| Compound | Space group | Functional | Result |
|---|---|---|---|
| tetragonal Sc₄ZrRh₅ | P4/mmm | DFT (r2SCAN) | unscreened Drude ħω_p 4.27 eV; lowest of the three principal unscreened plasma energies 4.02 eV; energy of the lowest plasmon mode 10.91 eV; plasmonic FOM (−Re ε/Im ε) at 633 nm 0.39; αs (opaque sample) 42 %; visible light transmittance of a 10 nm film 43 % |
| orthorhombic MgAu₆Zn₅ | Immm | DFT (r2SCAN) | unscreened Drude ħω_p 8.34 eV; lowest of the three principal unscreened plasma energies 7.91 eV; plasmonic FOM (−Re ε/Im ε) at 633 nm 0.85; αs (opaque sample) 18 %; visible light transmittance of a 10 nm film 22 %; width of the hyperbolic frequency range 0.00 eV |